Calculated properties

K₂LaBiTe₄ [P2/m] / DFT-HSE06 / calculated band gap 2.1 eV